Calculated properties

[r2SCAN+SOC] IrCuAl2 (Cmme): D(E) averaged from about 0.4 eV below to about 0.4 eV above EF = 0.082 states/eV per atom
[PBEsol] Ir2MgAl (P4/mmm): D(E) averaged from about 0.4 eV below to about 0.4 eV above EF = 0.400 states/eV per atom, isotropic shear modulus μ (Hill approximation) = 118.5 GPa, E_VRH = 298.4 GPa, second-order elastic constant C11 = 373.0 GPa, second-order elastic constant C12 = 106.6 GPa, second-order elastic constant C13 = 137.9 GPa
[TM] AgSnBi (P-43m): D(E) averaged from about 0.4 eV below to about 0.4 eV above EF = 0.515 states/eV per atom
[optB88-vdW] Lu2AgP2O (C2/m): D(E) averaged from about 0.4 eV below to about 0.4 eV above EF = 0.068 states/eV per atom
[r2SCAN+D3(BJ)] ordered TiS0.8Se1.2 (C2/m), C2/m chemical order, 53% hetero-pairs: D(E) averaged from about 0.4 eV below to about 0.4 eV above EF = 0.250 states/eV per atom
[vdW-DF-cx] Hf2Zr2C (P4/mmm), superlattice with 3/3 periodicity: D(E) averaged from about 0.4 eV below to about 0.4 eV above EF = 1.122 states/eV per atom
[PBEsol] Sr4PSe2 (Cmcm): D(E) averaged from about 0.4 eV below to about 0.4 eV above EF = 0.481 states/eV per atom
[r²SCAN] Al2Ni (I4/mcm): D(E) averaged from about 0.4 eV below to about 0.4 eV above EF = 0.366 states/eV per atom
[LDA] Ca2Zn3 (Immm): D(E) averaged from about 0.4 eV below to about 0.4 eV above EF = 0.579 states/eV per atom
[PBEsol] Hf2Nb2VC5 (R-3m), Ta_Nb defect, 1 in every 8 substituted (remark: doubtful: the cell isn't fully relaxed): D(E) averaged from about 0.4 eV below to about 0.4 eV above EF = 0.317 states/eV per atom
[r²SCAN] YFeSi (P4/nmm), neutral V_Y defect, 24-site supercell: D(E) averaged from about 0.4 eV below to about 0.4 eV above EF = 0.745 states/eV per atom
[PBEsol] FeRh2Se4 (P-1): D(E) averaged from about 0.4 eV below to about 0.4 eV above EF = 0.632 states/eV per atom, maximum spin magnetic moment on a single atom = 1.430 Bohr magnetons
[BEEF-vdW] NbV3Mo2Al2 (C2): D(E) averaged from about 0.4 eV below to about 0.4 eV above EF = 1.196 states/eV per atom, enthalpy of mixing ΔH_mix from the Ama2 end members V2MoAl and Nb2MoAl = 10.48 meV/atom
[HISS] TiS (P-6m2), Au substituting for Ti, 1 in 18: D(E) averaged from about 0.4 eV below to about 0.4 eV above EF = 0.199 states/eV per atom
[r²SCAN] WFeB2 (Pnma), +2% axial strain along [001] at fixed cross-section: D(E) averaged from about 0.4 eV below to about 0.4 eV above EF = 0.454 states/eV per atom, strain energy per atom = 4.805 meV/atom, uniaxial normal stress (compression negative) = 8.162 GPa
[r²SCAN] Ba4Au3Al (Pmm2): D(E) averaged from about 0.4 eV below to about 0.4 eV above EF = 0.754 states/eV per atom
[GAM] Sr2RhPtN (P4/mmm), O_N defect, 1 in every 6 substituted: D(E) averaged from about 0.4 eV below to about 0.4 eV above EF = 0.391 states/eV per atom
[HISS] TiIr2Cu (P4/mmm), Zn_Cu defect, 1 in every 8 substituted: D(E) averaged from about 0.4 eV below to about 0.4 eV above EF = 0.511 states/eV per atom
[WC] Cu3Ag3Al2 (Pmm2), superlattice with 1/1 periodicity: D(E) averaged from about 0.4 eV below to about 0.4 eV above EF = 0.312 states/eV per atom
[MS-PBEl] RuIr5 (Cmmm), neutral V_Ir defect (site 1 of 3), 36-site supercell: D(E) averaged from about 0.4 eV below to about 0.4 eV above EF = 0.933 states/eV per atom
[r2SCAN-L] NiNbP2 (P63/mmc), W_Nb defect, 1 in every 8 substituted: D(E) averaged from about 0.4 eV below to about 0.4 eV above EF = 0.392 states/eV per atom
[r2SCAN+rVV10] Hf2TiNi (P4/mmm), Nb_Hf defect, 1 in every 16 substituted: D(E) averaged from about 0.4 eV below to about 0.4 eV above EF = 0.966 states/eV per atom
[vdW-DF-cx] Ag3Cu5 (Cmmm): D(E) averaged from about 0.4 eV below to about 0.4 eV above EF = 0.293 states/eV per atom
[r²SCAN] ordered TiS0.5Te0.75Se0.75 (Pm), lattice fixed to that of W4S2Te3Se3: D(E) averaged from about 0.4 eV below to about 0.4 eV above EF = 0.649 states/eV per atom
[r2SCAN+SOC] HfCr3 (C2/m), Ti_Hf defect (16-fold site), 1 in every 9 substituted: D(E) averaged from about 0.4 eV below to about 0.4 eV above EF = 0.729 states/eV per atom
[r2SCAN+D3(BJ)] TaWS4 (P-6m2), neutral V_W defect, 24-site supercell: D(E) averaged from about 0.4 eV below to about 0.4 eV above EF = 0.586 states/eV per atom
[vdW-DF2] Ti6RuCu5 (P4mm), neutral Ti_Ru defect, 48-site supercell: D(E) averaged from about 0.4 eV below to about 0.4 eV above EF = 0.775 states/eV per atom
[r2SCAN+rVV10] Mg2FeGa3 (P63/mmc), neutral H_i defect, 36-site supercell: D(E) averaged from about 0.4 eV below to about 0.4 eV above EF = 0.349 states/eV per atom, electron spin polarization in an energy window around EF = -32.53 %, total spin moment ms of the cell = 11.02 Bohr magnetons, maximum spin magnetic moment on a single atom = 2.299 Bohr magnetons
[vdW-DF3-opt1] Zr5NiSb3 (P63/mcm), Au_Ni defect, 1 in every 4 substituted: D(E) averaged from about 0.4 eV below to about 0.4 eV above EF = 0.659 states/eV per atom
[r²SCAN] Bi2Te3-type In2Te3 (R-3m), Se substituting for In, 1 in 14: D(E) averaged from about 0.4 eV below to about 0.4 eV above EF = 0.228 states/eV per atom
[PBEsol] U2Cu4As5 (I4/mmm): D(E) averaged from about 0.4 eV below to about 0.4 eV above EF = 1.080 states/eV per atom, electron spin polarization in an energy window around EF = 63.65 %, maximum spin magnetic moment on a single atom = 1.602 Bohr magnetons
[PBEsol] Ru3Pt2CuAl2 (P4/mmm): D(E) averaged from about 0.4 eV below to about 0.4 eV above EF = 0.878 states/eV per atom